Calculated properties

At the r2SCAN+rVV10 level, TiCoNi2Sb4 (P-3m1) shows a conventional cell volume (Z = 1) of 143.0 Å³ and a volume per atom of 17.87 Å³.

According to PW91, AlB2-type ZrB2 has a conventional cell volume (3 atoms) of 30.95 Å³.